According to r²SCAN+rVV10, monoclinic AcPuN$_2$I (P2$_1$/m, #11) has an absolute local spin moment on Pu including SOC of 3.31 Bohr magnetons.
According to r²SCAN+U, monoclinic CaW(PO$_4$)$_2$ (C2/m, #12) has an absolute local spin moment on W including SOC of 0.91 Bohr magnetons.
At the DFT-r2SCAN level, monoclinic Hf$_4$MnNiP$_2$ (Pm, #6) shows an absolute local spin moment on Mn including SOC of 2.57 Bohr magnetons.
At the r²SCAN+U level, triclinic La$_2$NiIrO$_6$ (P$\bar{1}$, #2) shows an absolute local spin moment on Ni including SOC of 1.67 Bohr magnetons.
According to DFT-r2SCAN, rhombohedral Li$_7$AmO$_6$ (R3, #146) has an absolute local spin moment on Am including SOC of 3.75 Bohr magnetons and a total spin mag. moment incl. SO coupling of 3.88 μB per formula unit.
According to r²SCAN+U, rhombohedral TlFe(CO$_3$)$_2$ (R$\bar{3}$, #148) has an absolute local spin moment on Fe including SOC of 4.05 Bohr magnetons.
According to r²SCAN+U, trigonal TlPbNpCl$_6$ (P$\bar{3}$1c, #163) has an absolute local spin moment on Np including SOC of 3.58 Bohr magnetons and a total spin mag. moment incl. SO coupling of 3.88 μB per formula unit.
At the r²SCAN+rVV10 level, rhombohedral Ce$_2$BiI$_2$ (R$\bar{3}$m, #166) shows an absolute local spin moment on Ce including SOC of 1.13 Bohr magnetons.